DFT results

compound; symmetry; method; result
BaSc4Ru4; Pmmn; DFT-r2SCAN; "volume of the unit cell 367.0 Å³; number of atoms in the cell 18"
Be₂MoNb₄Si; No. 140; DFT-r2SCAN; "conventional cell volume 470.4 Å³; number of formula units Z 4"
In₃Au₄AgBa₂; No. 115; DFT-r2SCAN; "volume of the conventional unit cell 260.8 Å³; number of atoms in the cell 10"
PbSc₃C; No. 221; DFT-PBE; "unit-cell volume 94.80 Å³; number of formula units Z 1"
Al7TiV7BO28; P1; DFT-HSE06; unit cell volume (Z = 1) 488.0 Å³
molybdenum diselenide; No. 12; rVV10; "unit-cell volume 259.7 Å³; number of formula units Z 4"
Co₂La₂CaSi₃O₁₂; No. 142; r²SCAN+U; volume of the conventional unit cell (Z = 8) 1899 Å³
NbCrAl; Amm2; DFT-PBE; "unit cell volume 357.6 Å³; number of formula units Z 8; volume per atom 14.90 Å³"